First-principles data

1. As2 Au1 Co1 Si2 in R3m: GGA-PBE unit cell volume (hexagonal axes, 18 atoms) 309.8 Å³
2. Cd3ZnTe4 in Amm2: PET-OMat-S+D3(BJ) (machine-learned potential) unit cell volume 528.0 Å³, number of formula units Z 2